Calculated properties

Within HSE06 + SOC, CB electrons in AuRbBr4 (P21/c, No. 14) is found to have a Seebeck coefficient at 900 K (doping 1e+18 per cm³) of -765 μV/K, a Seebeck coefficient at 900 K (doping 1e+19 per cm³) of -566 μV/K, a Seebeck coefficient at 900 K (doping 1e+20 per cm³) of -367 μV/K and a Seebeck coefficient at 900 K (doping 1e+21 per cm³) of -164 μV/K.